Tc2IrN (P-6m2) by r2SCAN meta-GGA => net magnetization 0.00 μ_B/atom
Be5NiO4 (P-4m2) by r2SCAN meta-GGA => net magnetization 0.00 μ_B/atom
LaFe2Al10 (Cmcm) by r2SCAN meta-GGA => net magnetization 0.00 μ_B/atom
Mg4VO5 (I4/m) by r2SCAN+U => net magnetization 0.00 μ_B/atom
Ca2TiSn(SO4)6 (R3) by r2SCANh => net magnetization 0.00 μ_B/atom
CoAlGe (P4/nmm) by r2SCAN+SOC => net magnetization 0.19 μ_B/atom
CsVO3 (Pbcm) by r2SCAN+U => net magnetization 0.00 μ_B/atom
AlTe (R-3m) by HSE06+D3 => net magnetization 0.00 μ_B/atom
Ti2Cd (P63/mmc) by HSE03 => net magnetization 0.72 μ_B/atom
AgHg2GaTe4 (I-42m) by HSE06+D3 => net magnetization 0.00 μ_B/atom
Ba2Nb3O9 (P-3m1) by r2SCAN meta-GGA => net magnetization 0.00 μ_B/atom
NaCa2MoF8 (Cmmm) by r2SCAN+U => net magnetization 0.25 μ_B/atom